MoWS4 (P-6m2) by rev-vdW-DF2 => cell volume 107.6 Å³, number of formula units Z 1
Hf3B (P-3m1) by r2SCAN => unit cell volume 142.6 Å³, number of atoms in the cell 8, volume per atom 17.82 Å³
Sr2Zn3Al4Sn (P-4m2) by r2SCAN => volume of the unit cell 216.1 Å³, number of formula units Z 1, volume per atom 21.61 Å³
AgIn2PSe2 (I-4m2) by PET-OMat-S (machine-learned potential) => unit-cell volume (Z = 2) 337.5 Å³
Mg2Zn3STe4 (R3m) by r2SCAN => volume of the unit cell (hexagonal axes, 30 atoms) 849.7 Å³
Fe2Co2Cu5Au3 (Cm) by EAM (force field) => unit cell volume (Z = 2) 311.8 Å³, volume per atom 12.99 Å³
RaBiSbO6 (C2) by r2SCAN => volume of the conventional unit cell 311.7 Å³, number of atoms in the cell 18
Hf2CdN (Cmcm) by optB88-vdW => cell volume 265.9 Å³, number of atoms in the cell 16, volume per atom 16.62 Å³
C40 TaSi2 (P6422) by r2SCAN => cell volume 129.6 Å³, number of atoms in the cell 9, volume per atom 14.40 Å³
AuAg7InPb (Pm) by PBEsol => conventional cell volume 186.2 Å³, number of atoms in the cell 10
Ti2Pb (P63/mmc) by HSE06 => cell volume (6 atoms) 112.3 Å³, volume per atom 18.72 Å³
Li2Zn2GaSb (R3m) by MACE-MPA-0 (machine-learned potential) => unit cell volume (hexagonal axes, Z = 3) 351.1 Å³
WZnAl2 (I-4m2) by r2SCAN => unit cell volume (8 atoms) 115.9 Å³
Ba2GdPaO6 (Fm-3m) by r2SCAN => unit-cell volume 696.0 Å³, number of atoms in the cell 40
SrSn2Se4 (Ama2) by r²SCAN+rVV10 => unit cell volume 821.5 Å³, number of formula units Z 4
Co2CuNi2Al5 (Amm2) by PBEsol => unit cell volume (Z = 2) 234.9 Å³
Li9Mn4Ti3O16 (P-1) by r2SCAN => unit cell volume 291.8 Å³, number of atoms in the cell 32, volume per atom 9.120 Å³
Cr3(PO4)2 (chromium(II) orthophosphate) (C2) by r²SCAN+U => volume of the unit cell (Z = 2) 295.9 Å³, volume per atom 11.38 Å³
Mg5VO6 (C2/m) by MACE-MPA-0 (machine-learned potential) => unit cell volume (Z = 2) 239.3 Å³, volume per atom 9.970 Å³
BaAuGa2Si (Imm2) by r2SCAN => cell volume V 218.1 Å³, number of atoms in the cell 10
RaCaFe4O8 (P-31m) by r²SCAN+U => volume of the unit cell 198.1 Å³, number of formula units Z 1
MgNiP (P4/nmm) by PBEsol => unit cell volume 83.32 Å³, number of atoms in the cell 6
Al4As3Sb (P3m1) by SG4 => unit cell volume 193.8 Å³, number of formula units Z 1
Ta2Mn2IrRh3 (Fmmm) by PBEsol => unit cell volume (32 atoms) 446.5 Å³
AcLaTl2Te3Se (P1) by HSE06 => volume of the conventional unit cell 611.3 Å³, number of atoms in the cell 16, volume per atom 38.21 Å³
TaCu7P4 (P-43m) by r2SCAN => unit cell volume (12 atoms) 170.3 Å³
CaLa2Ru (R-3m) by PBEsol => unit-cell volume (hexagonal axes) 406.4 Å³, number of formula units Z 3, volume per atom 33.86 Å³
MgMnCoPt (P-42m) by MACE-MPA-0 (machine-learned potential) => unit cell volume (16 atoms) 224.6 Å³
CaGaPO (P3m1) by PBEsol+D3 => unit cell volume (4 atoms) 70.34 Å³
SnGe6C (Cm) by r2SCAN => cell volume V (16 atoms) 335.3 Å³, volume per atom 20.96 Å³
anatase hafnium dioxide (I4_1/amd) by PBE => unit cell volume 172.4 Å³, number of atoms in the cell 12
Y3Ir2CuAl3 (P-62m) by PBEsol => unit cell volume 166.2 Å³, number of atoms in the cell 9